compound  symmetry  case  method  remark  work function [eV]
SrSbAs  P21/m  (001) surface, ending in Sr over As  r²SCAN+rVV10  -  2.18
CrFe6Ge  P4/mmm  (101) surface, ending in 2 Fe over 2 Fe and 2 Fe  r2SCAN meta-GGA  -  3.84
La1 O1 Sn1  P4/nmm  (101)-oriented surface  r2SCAN meta-GGA  -  3.25
Ga1 O1 Zr3  Cmcm  (001)-oriented surface, top layer ZrGa, then Zr  r2SCAN meta-GGA  -  3.92
N7 O1 Ti8  Fm-3m  (311)-oriented surface, top layer Ti, then 3 Ti  r2SCAN meta-GGA  -  3.44
Ag1 Dy1 Rh1 Sc1  F-43m  (110)-oriented surface  GGA-PBEsol  -  3.42
Gd1 In3  Pm-3m  (100)-oriented surface, top layer 2 In, then GdIn  r2SCAN meta-GGA  -  4.16
Al4 Gd1 Y1  F-43m  (110)-oriented surface  r2SCAN meta-GGA  -  3.98
C2 Nb2 Ti1  C2/c  (10-1)-oriented surface  r2SCAN meta-GGA  -  3.84
Mg2 Pd1 Pt2 Sc2 Zn1  P-4m2  (001)-oriented surface, top layer ScMg, then PdPt  r2SCAN meta-GGA  -  3.40
Al1 Co6 Fe5  Immm  (100)-oriented surface, top layer Al1 Co6 Fe5, then Al1 Co6 Fe5  r2SCAN meta-GGA  -  4.87
Mn5Si  P-62m  (10-10) surface, 3.7 Å film  GGA-PBEsol  doubtful  4.36
IrPt3Sb8  R-3  (0001) surface, 11.2 Å film  r²SCAN+rVV10+SOC  -  4.64
Ru3 W1  Pm-3m  (110)-oriented surface, top layer a half-occupied layer of Ru, then WRu  r2SCAN meta-GGA  -  4.34
Nb3Ni2  I4/mmm  (110) surface, 4.5 Å film  GGA-PBEsol  -  4.53
Fe4Co3Pd  I41/amd  (110) surface, 10.2 Å film  r2SCAN meta-GGA  -  4.79